NiV2O6 (space group P-1)
functional: Meep, on r²SCAN+U with the gap of HSE06
ER of the wire-grid polarizer (WGP) at 365 nm: 1.3 dB
transmittance of the wire-grid polariser at a wavelength of 365 nm: 95 %

TbScGe (space group I4/mmm, no. 139)
functional: Meep, on r²SCAN
ER of the wire-grid polarizer (WGP) at 365 nm: 21.6 dB
transmittance of the wire-grid polariser at a wavelength of 365 nm: 65 %

WNiB (space group Cmcm, no. 63), gap: HSE06, wavelength: 365, period: 100, width: 30, height: 150
functional: Meep, on PBEsol
ER of the wire-grid polarizer (WGP) at 365 nm: 36.7 dB
transmittance of the wire-grid polariser at a wavelength of 365 nm: 66 %

Nd2Ru3IrB4 (space group P-4m2)
functional: Meep, on r²SCAN
ER of the wire-grid polarizer (WGP) at 365 nm: 22.3 dB
transmittance of the wire-grid polariser at a wavelength of 365 nm: 67 %